{"compound": "Sc4ZrHg", "space_group": "P4/mmm", "method": "PBEsol", "remark": "without LO-TO splitting", "top zone-centre optical mode [cm-1]": 195}